Simulation summary

| crystal | symmetry | theory | volume of the unit cell (Z = 1) [Å³] |
|---|---|---|---|
| Cs2PdC2 | P-3m1 | rSCAN | 147.7 |